* ZnBe3Mo4N8 [R3m]: PBEsol net magnetic moment 0.00 μB/atom
* BaNpO6Tc [P312]: r²SCAN net magnetic moment 0.00 μB/atom
* rutile VO2 [P42/mnm], on the lattice of CrO2: r²SCAN net magnetic moment 0.33 μB/atom
* Fe2MnNi [R-3m]: HSE03 net magnetic moment 2.72 μB/atom
* FNi2O11Re2RuTa [Amm2]: r²SCAN (remark: the magnetic order is undecided) net magnetic moment 0.22 μB/atom
* Mn2InGe [P4/mmm]: r²SCAN (remark: doubtful: it relaxed to a cell whose proportions differ from the given one's by over 8%) net magnetic moment 1.89 μB/atom
* Ag4NiO6Te [P-1]: r2SCAN+U net magnetic moment 0.17 μB/atom
* BaPtGaO [P4/nmm]: r²SCAN net magnetic moment 0.00 μB/atom
* UP2Se6 [P42/m]: r2SCAN+rVV10 net magnetic moment 0.22 μB/atom
* AmF6K2 [Immm]: r²SCAN net magnetic moment 0.00 μB/atom
* FeO3Y [R3c]: r2SCANh net magnetic moment 0.00 μB/atom
* Ba2MnO4 [Pna21]: r2SCAN+U net magnetic moment 0.00 μB/atom
* AmNa5NbP4 [Cc]: r²SCAN net magnetic moment 0.64 μB/atom
* FeGe10Mg10Mn9O40 [R-3m]: r2SCAN+U (remark: the magnetic order is undecided) net magnetic moment 0.00 μB/atom
* TiAuSn [P63mc]: r²SCAN net magnetic moment 0.00 μB/atom
* BaBr4Mn [I41/amd]: r2SCAN+U+rVV10 net magnetic moment 0.00 μB/atom
* Ba24Mo7O48Rh [P-1]: r²SCAN (remark: the magnetic order is undecided) net magnetic moment 0.04 μB/atom
* MgNi2O3 [P-3m1]: r²SCAN net magnetic moment 0.00 μB/atom
* Ba3Cd5 [P63/mmc]: r²SCAN net magnetic moment 0.00 μB/atom
* BaFeO8S2 [P-3m1], +1.5% strain along the [0001] axis, no transverse cell relaxation: r2SCAN0 net magnetic moment 0.33 μB/atom
* Cr3Ni3Rh2 [Immm]: r²SCAN net magnetic moment 0.00 μB/atom
* Hf2MnRu [P4/mmm]: r²SCAN net magnetic moment 0.00 μB/atom
* SiTa [Immm]: r²SCAN net magnetic moment 0.00 μB/atom
* CoOsRe3 [Pmma]: r²SCAN net magnetic moment 0.00 μB/atom
* Mg4N4Ta [P21/c]: r²SCAN net magnetic moment 0.00 μB/atom
* Cr6O11 [P-1]: r2SCANh net magnetic moment 0.82 μB/atom
* WTe4Cl6 [C2/c]: r2SCAN+rVV10 (remark: the magnetic order is undecided) net magnetic moment 0.00 μB/atom
* Al2RhV [P4/mmm]: r²SCAN net magnetic moment 0.00 μB/atom
* Y2TaMnSi2 [P-4m2]: r²SCAN net magnetic moment 0.55 μB/atom
* MnO8Pd3 [R-3m]: r²SCAN net magnetic moment 0.00 μB/atom
* Rh2Pd3Bi4 [Pmm2]: r2SCAN+rVV10 net magnetic moment 0.00 μB/atom
* Ca3Ga2O12Te2 [P1]: r²SCAN net magnetic moment 0.00 μB/atom